v2-sregTM run on Ti2NbAl3 in P-3m1, (10-10) face, 7.8 Å thick layer finished: near-Fermi-level density of states (DOS, window half-width ≈ 0.2 eV) = 0.870 states/eV per atom
r2SCAN run on TaRuCoGa in F-43m, (110) face, 8.5 Å thick layer finished: near-Fermi-level density of states (DOS, window half-width ≈ 0.2 eV) = 0.574 states/eV per atom, spin polarization near the Fermi level = 8.60 %, largest local spin magnetic moment μ_spin = 1.169 μ_B
HSE06 run on MnFe in P-6m2 finished: near-Fermi-level density of states (DOS, window half-width ≈ 0.2 eV) = 0.709 states/eV per atom, average v_F = 5.896 10⁵ m/s
PBEsol run on Ir3Si in I4/mcm (remark: doubtful: the average over energy may be far from the value at the Fermi level itself, and can even change the other way) finished: near-Fermi-level density of states (DOS, window half-width ≈ 0.2 eV) = 0.553 states/eV per atom
HSE06 run on infinite-layer CaCuO2, (100) biaxial strain, ε = +1% finished: near-Fermi-level density of states (DOS, window half-width ≈ 0.2 eV) = 0.140 states/eV per atom, energy difference ΔE with respect to the unstrained lattice = 1.423 meV per atom, mean biaxial stress (tension positive) = 1.900 GPa
rMS-RPBEl run on Ca2MgHg4Ga3 in P-4m2 finished: near-Fermi-level density of states (DOS, window half-width ≈ 0.2 eV) = 0.374 states/eV per atom
rSCAN run on CaLi2In in Fm-3m finished: near-Fermi-level density of states (DOS, window half-width ≈ 0.2 eV) = 0.611 states/eV per atom, average v_F = 4.417 10⁵ m/s
HSE06 run on Ti2Ru2C3N in Cmmm, on the lattice of Ti2Nb2C3N finished: near-Fermi-level density of states (DOS, window half-width ≈ 0.2 eV) = 0.476 states/eV per atom